DFT results

| Compound | Space group | Functional | Voigt–Reuss–Hill shear modulus [GPa] | Aggregate Young's modulus Y (VRH) [GPa] | C11 [GPa] | C12 [GPa] | C13 [GPa] | C33 [GPa] |
|---|---|---|---|---|---|---|---|---|
| Hg5S4Te | I-4m2 | PBEsol | 13.06 | 36.35 | 82.80 | 36.08 | 49.79 | 64.06 |